Simulation summary

Task: estimate the LDA result for ZnGaInO4 (R3m, no. 160).
Answer: conventional cell volume (hexagonal axes) 237.2 Å³ and number of atoms in the cell 21